Simulation summary

ScZrAg6 (Pmm2, #25) by r2SCAN meta-GGA => cell volume (8 atoms) 145.5 Å³, volume per atom 18.19 Å³
CSi5 (P-3m1, #164) by r2SCAN meta-GGA => cell volume (12 atoms) 214.4 Å³, volume per atom 17.86 Å³
Ga7P2As2Sb3 (R3m, #160) by PET-OMat-S (machine-learned potential) => cell volume (hexagonal axes) 1073 Å³, number of atoms in the cell 42
indium monoselenide (Pnnm, #58) by r2SCAN50 => cell volume 219.7 Å³, number of atoms in the cell 8, volume per atom 27.47 Å³
Ca3La2Ge3O12 (Ia-3d, #230) by r2SCAN meta-GGA => cell volume 2256 Å³, number of formula units Z 8, volume per atom 14.10 Å³
K4CdAsP (R3m, #160) by DFT (PBEsol) => cell volume (hexagonal axes) 758.4 Å³, number of atoms in the cell 21, volume per atom 36.12 Å³
Sr2ZrPbO6 (C2/m, #12) by r2SCAN meta-GGA => cell volume (20 atoms) 286.1 Å³
Pd2GeO6 (C2/m, #12) by r2SCAN+D3(BJ) => cell volume (Z = 2) 202.4 Å³
ScTi2Al4 (I4/mmm, #139) by r2SCAN+rVV10 => cell volume (14 atoms) 243.0 Å³, volume per atom 17.36 Å³
Ga4AlP5 (R3m, #160) by r2SCAN meta-GGA => cell volume (hexagonal axes) 608.2 Å³, number of formula units Z 3
μ-Ta6Ni7 by DFT (PBEsol) => cell volume (hexagonal axes, 39 atoms) 523.6 Å³
Ba2Ir2Al7Ga (P2/m, #10) by MACE-MPA-0 (machine-learned potential) => cell volume 262.5 Å³, number of formula units Z 1, volume per atom 21.87 Å³
SrAg2In4 (Pnma, #62) by r2SCAN meta-GGA => cell volume 682.9 Å³, number of atoms in the cell 28
Sc2H2IBr3 (P3m1, #156) by DFT-LDA => cell volume (8 atoms) 152.3 Å³
In4P3Sb (P-43m, #215) by r2SCAN meta-GGA => cell volume 223.4 Å³, number of formula units Z 1
In2BC2 (I4/mmm) by HSE06 hybrid DFT => cell volume 133.7 Å³, number of formula units Z 2